compound	space group	functional	result
TaCo2	Fd-3m	revTPSS	volume of the unit cell (Z = 8) 293.5 Å³
K2LiNbO4	I-4	DFT-PBEsol	volume of the unit cell (Z = 2) 258.5 Å³
ZnNiF6	P-31c	r2SCAN+rVV10	unit cell volume 195.5 Å³; number of formula units Z 2
Zn5S4Se	I-4m2	Stillinger-Weber (force field)	conventional cell volume 408.8 Å³; number of formula units Z 2; volume per atom 20.44 Å³
zirconium titanate	C2/c	r2SCAN+U	unit cell volume (24 atoms) 255.4 Å³; volume per atom 10.64 Å³
LaAl	Cmcm	DFT-HSE06	unit cell volume 424.8 Å³; number of atoms in the cell 16
SnGe4Si	Cm	DFT-r2SCAN	unit-cell volume 289.8 Å³; number of formula units Z 2
K2LiBO3	C2	DFT-r2SCAN	unit cell volume 377.4 Å³; number of formula units Z 4
TiMoGe2Si2	C2	r2SCAN+rVV10+SOC	cell volume V 173.8 Å³; number of atoms in the cell 12; volume per atom 14.49 Å³
Pt2CuIn	I4/mmm	PET-OMat-S (machine-learned potential)	unit cell volume (8 atoms) 126.6 Å³
ZrI2Br	Amm2	r2SCAN+D3(BJ)	unit cell volume (16 atoms) 587.1 Å³
HfNi2Si2	I4/mmm	SevenNet-l3i5 (machine-learned potential)	unit-cell volume (Z = 2) 136.6 Å³
Ni8In3Bi	P-6m2	MACE-MPA-0 (machine-learned potential)	unit-cell volume 174.0 Å³; number of formula units Z 1; volume per atom 14.50 Å³
cadmium oxide	Fm-3m	PET-OMAD-S (machine-learned potential)	unit cell volume 103.7 Å³; number of atoms in the cell 8
BaPb3Mg2F12	Amm2	DFT-HSE06	unit cell volume (36 atoms) 509.7 Å³
Ta2S5	C2/m	SevenNet-l3i5 (machine-learned potential)	cell volume 359.7 Å³; number of formula units Z 2
ZnAl2O4 spinel	Fd-3m	DFT-PBE	cell volume 546.8 Å³; number of atoms in the cell 56
CdGaGeH	P3m1	PET-OMat-S (machine-learned potential)	unit cell volume (4 atoms) 75.16 Å³; volume per atom 18.79 Å³
C10H12N2O8S2	P-1	r2SCAN+D3(BJ)	cell volume (Z = 1) 344.9 Å³
MnCdB4H16	Cmm2	PET-OMat-S (machine-learned potential)	unit cell volume (Z = 2) 410.6 Å³
KScZr2O6	Pmm2	DFT-r2SCAN	volume of the conventional unit cell 141.6 Å³; number of atoms in the cell 10
Ba11Ga9C60	Amm2	r2SCAN+rVV10	unit cell volume (Z = 2) 2424 Å³; volume per atom 15.15 Å³
cubic perovskite cesium calcium bromide	Pm-3m	DFT-r2SCAN	unit cell volume (5 atoms) 186.0 Å³
Li2Si	R-3m	DFT-r2SCAN	conventional cell volume (hexagonal axes) 301.9 Å³; number of atoms in the cell 18; volume per atom 16.77 Å³
TiMo2	Fd-3m	DFT-PBEsol	unit cell volume (Z = 8) 395.2 Å³
stannite BeCu2SnSe4	I-42m	PET-OMAD-S (machine-learned potential)	volume of the conventional unit cell 336.6 Å³; number of formula units Z 2
Rb3Ba4Ca8Si5As2	P4/mmm	r2SCAN+rVV10	volume of the unit cell (Z = 1) 773.5 Å³; volume per atom 35.16 Å³
A15 V3Ge	Pm-3n	BEEF-vdW	cell volume 108.2 Å³; number of formula units Z 2
BeCr2O7	P42/m	r2SCAN+U	volume of the unit cell 498.6 Å³; number of atoms in the cell 20; volume per atom 24.93 Å³
Ba2AlSi3	Imm2	DFT-r2SCAN	volume of the conventional unit cell 317.8 Å³; number of atoms in the cell 12
RhIr2NbO8	Imm2	DFT-PBEsol	unit cell volume 260.5 Å³; number of formula units Z 2
Sr2B	Cmcm	DFT-r2SCAN	unit cell volume (Z = 8) 950.4 Å³